First-principles data

HSEsol predicts that BaSr2Mg3O6 (space group C2) has a unit cell volume (Z = 2) of 369.9 Å³.